* Ga8Se7S (P3m1): PBE+D3(BJ) unit cell volume (16 atoms) 386.9 Å³
* Y2Ni4IrGe3 (P-4m2): DFT (r2SCAN) volume of the unit cell 157.6 Å³, number of formula units Z 1
* CuAuAgIn (I-4m2): hybrid DFT (HSE06) cell volume V (Z = 2) 137.3 Å³
* Pt2S3Se (P3m1): optB88-vdW cell volume 123.4 Å³, number of formula units Z 1
* LaRhPdIn2 (P4/nmm): DFT (r2SCAN) cell volume (Z = 2) 224.6 Å³, volume per atom 22.46 Å³
* RhCu5 (Cmmm): PET-MAD-S 1.6 (machine-learned potential) conventional cell volume (12 atoms) 143.4 Å³
* Na5MnS4 (Pmmn): DFT (r2SCAN) volume of the conventional unit cell 484.4 Å³, number of atoms in the cell 20, volume per atom 24.22 Å³
* TiB (Pnma): MACE-MPA-0 (a learned potential that was trained on PBE), at its own relaxed structure and not DFT's unit-cell volume (Z = 4) 83.76 Å³
* Mn2Co3Sb (P-3m1): DFT (r2SCAN) unit cell volume (6 atoms) 76.32 Å³
* CuMgAs2O7 (P21/c): r²SCAN+U cell volume V 527.1 Å³, number of atoms in the cell 44, volume per atom 11.98 Å³
* ZrTaNb2N4 (P4/mmm): SevenNet-0 (machine-learned potential) unit cell volume (8 atoms) 92.29 Å³, volume per atom 11.54 Å³
* YGa2AlN4 (Pm): DFT-PBE unit-cell volume (8 atoms) 104.0 Å³, volume per atom 13.00 Å³